Computed values

[r2SCAN+rVV10] film of P63/mmc Er(0001) on Fm-3m GeTe(100) (remark: this method failed a lab check: work of separation): work of separation W_sep = 2.34 J/m^2
[r2SCAN] Al2Np2O5 in P4/mmm: electron effective mass in the ab plane = 7.4 mₑ, effective mass of electrons along the crystallographic c axis = 6.5 mₑ
[r2SCAN+U] CoF6Zr in R-3m: Bader partial charge averaged over Co sites = 1.61 e, Bader partial charge averaged over Zr sites = 2.91 e, Bader partial charge averaged over F sites = -0.75 e
[r2SCAN with HSE06 band edges] diamond cubic Si, substitutional Er impurity: zero-phonon energy for hole capture at a centre of charge -1 = 0.76 eV, Franck–Condon shift for hole capture at charge -1 = 0.23 eV, average phonon energy ⟨ħω⟩ for hole trapping at a defect of charge -1 = 24 meV, lower limit of the Huang-Rhys parameter for hole capture at q = -1 = 9.7, ΔE_b (classical, nonradiative hole capture, q = -1) = 0.29 eV, emission maximum assuming radiative hole capture by a center of charge -1 = 0.52 eV
[r2SCAN] TaNb2W2 in Cmcm: interband contribution to ε_2 at 3 eV = 20, interband contribution to ε_2 at 5 eV = 23
[r2SCAN] La3Ni2Ga7 in R-3m: lightness in the CIE L*a*b* color space = 82, color coordinate a* = -2, CIELAB b* = 4, C* (CIELAB color) = 4
[r2SCAN] Tb2GaSe in Cmcm: calculated density = 8.07 g/cm³, energy relative to competing phases = -7 meV per atom, D(E_F) = 0.38 per eV per atom
[r2SCAN+rVV10 with HSE06 band edges] Cu2MgSiTe4 in I-42m, interstitial H atom: charge-state transition level (+/−) referenced to the VBM = 0.48 eV, charge-state transition level (+/−) under the CBM = 1.08 eV
[r2SCAN] Ni2Rh6Ru3 in P-1: average atomic basin volume of nickel from Bader analysis = 10.6 Å3, average atomic basin volume of ruthenium from Bader analysis = 13.4 Å3, average atomic basin volume of rhodium from Bader analysis = 13.9 Å3
[r2SCAN+U] Cl18Nb6Tl2V in R-3: average on-site IFC (Tl) = 13 N/m, average on-site IFC (Nb) = 294 N/m, average on-site IFC (V) = 97 N/m, average on-site IFC (Cl) = 97 N/m
[LDA+SOC] Heusler TiCo2Al in Fm-3m: theoretical E_gap = 0.00 eV
[HSE06] AlN3Ra3 in P63/m: theoretical direct band gap = 0.66 eV, theoretical fundamental gap including spin–orbit effects = 0.51 eV
[r2SCAN+rVV10] MnCPH6Cl3 in P1: Cl 3p electron count per atom (filled states) = 5.7, occupied Cl 3p band centre relative to the VBM = -2.62 eV
[r2SCAN+rVV10] film of Fd-3m ZnGa2O4(100) on Pnma CsPbBr3(010): minimum atom–atom distance between film and substrate = 2.27 Å
[r2SCAN] Al3ClGe3Li4O12 sodalite, T/K = 600: lattice component of thermal conductivity (κ_l) = 3.7 W/m·K, monoisotopic lattice thermal conductivity = 3.7 W/m·K, lattice thermal conductivity at a grain size of 100 nm = 2.7 W/m·K, phonon thermal diffusivity D_ph = 1.4 mm²/s, volumetric heat capacity at constant volume = 2.69 MJ/(m³ K), heat-capacity-weighted phonon–phonon linewidth in per cent of frequency = 4.8
[r2SCAN] OP2Zr2 in C2/m, (100) in-plane biaxial strain of -2%: frequency of the lowest Γ-point optical mode (negative values denote imaginary frequencies) = 107.1 cm^-1